compound	space group	theory	remark	reflectivity at 589 nm [%]	imaginary part of the refractive index at 589 nm	refractive index at 193 nm
tetragonal Au4TeSe5	I4/m	PBEsol	doubtful	78.80	5.099	0.875